First-principles data

With r2SCAN+rVV10, we obtain for Si2Se (Cmcm) an electrons per atom (filled shells, Si 3p) of 2.7, an electrons per atom (filled shells, Se 4p) of 4.4 and a band centre from the Fermi level (filled shells, Se 4p) of -3.56 eV.
With DFT-r2SCAN, we obtain for ZrPtAu (Cmcm) an electrons per atom (filled shells, Zr 4d) of 3.0, a band centre from the Fermi level (filled shells, Zr 4d) of -3.08 eV, an electrons per atom (filled shells, Pt 5d) of 9.0, a band centre from the Fermi level (filled shells, Pt 5d) of -3.46 eV, an electrons per atom (filled shells, Au 5d) of 9.6 and a band centre from the Fermi level (filled shells, Au 5d) of -5.15 eV.
With DFT-r2SCAN, we obtain for Remeika phase Sn$_{13}$Co$_4$Pr$_3$ an electrons per atom (filled shells, Sn 5p) of 2.6 and a band centre from the Fermi level (filled shells, Sn 5p) of -3.23 eV.
With r2SCAN+rVV10, we obtain for PuCe$_3$Cs$_3$Se$_8$ (R$\bar{3}$m) an electrons per atom (filled shells, Cs 5p) of 6.0, a band centre from the Fermi level (filled shells, Cs 5p) of -8.94 eV, an electrons per atom (filled shells, Ce 5d) of 1.8 and an electrons per atom (filled shells, Pu 6d) of 2.1.